DFT results

Compound  Space group  System  Method  Result
monoclinic Li3Tb2TmSe6  C2/m  -  r2SCAN meta-GGA  electron effective mass 0.44 m₀
monoclinic scandium(III) chloride (ScCl3)  P21/c  at 8 GPa  G0W0+BSE  ground-state direct-exciton binding energy 0.681 eV; lowest optically allowed excitonic transition energy 4.467 eV; BSE refractive index at 589 nm 2.240